MgAs2Te2Se2 [Pnma] by r2SCAN+rVV10 → largest principal value of the r2SCAN BTE lattice thermal conductivity tensor at room temperature 3.43 W/mK
ordered BiGa0.5Al0.5O3 [P21/c] by r2SCAN → C11 316 GPa, C12 127 GPa, C13 158 GPa, C22 267 GPa, C23 130 GPa, C33 289 GPa
Ti7Zr5O24 [Pc], interstitial oxygen by r2SCAN with HSE06 band edges → charge-state transition level (+1/0) referenced to the VBM 1.14 eV, charge-state transition level (+1/0) under the CBM 3.70 eV, charge-state transition level (0/-2) referenced to the VBM 2.23 eV, charge-state transition level (0/-2) under the CBM 2.61 eV
ordered Ba0.5Sr1.5Zn [P4mm], +2% uniaxial strain parallel to [001] by PBEsol → D(E) averaged from about 0.2 eV below to about 0.2 eV above E_F 0.812 states/eV per atom, E_strain 1.440 meV atom⁻¹, uniaxial stress (tension positive) 0.600 GPa
Ni4SrGe6 [I-42m] by r2SCAN → ε″ (interband, 0.5 eV) 92, ε″ (interband, 0.75 eV) 47, ε″ (interband, 1 eV) 32, ε″ (interband, 1.25 eV) 20, ε″ (interband, 1.5 eV) 20, ε″ (interband, 2 eV) 25
In3Zn2Mg2 [Cmmm] by r2SCAN → bulk modulus B 48 GPa
orthorhombic W2C (010) on top of orthorhombic BaCO3 (100) by r2SCAN+rVV10 → shortest nearest-neighbor distance across the interface 1.93 Å, interface dipole potential 1.73 eV
Bi2Ba3O [Pbam] by r2SCAN+rVV10 → mean atomic volume 35.0 A^3/atom
YAl2 [P63/mmc] by r2SCAN → ħω_p 2.87 eV, v_F,rms 3.63 ×10⁵ m/s, ρ_0 × λ 22.8 ×10⁻¹⁶ Ω m², ω_p,min 1.99 eV, plasma frequency along the direction where it is highest 3.22 eV, ρ_0λ along the best axis 18.7 ×10⁻¹⁶ Ω m²
MoSi2 on O-terminated diamond(110) by r2SCAN with HSE06 band edges (remark: this method failed its lab check) → electron Schottky barrier 2.93 eV, hole Schottky barrier 2.37 eV
AlCo2Ta2Sb [I-42d], (110)-oriented surface, 4.1 Å thick layer by r2SCAN+rVV10 (remark: doubtful: it includes the strain energy of another functional's geometry) → surface energy γ 2.57 J m-2
cubic Cs2PbCl6 (111) on top of rhombohedral YOF (0001) by r2SCAN+rVV10 → interface separation energy 0.329 J m-2, shortest nearest-neighbor distance across the interface 3.19 Å, interface dipole potential -0.444 eV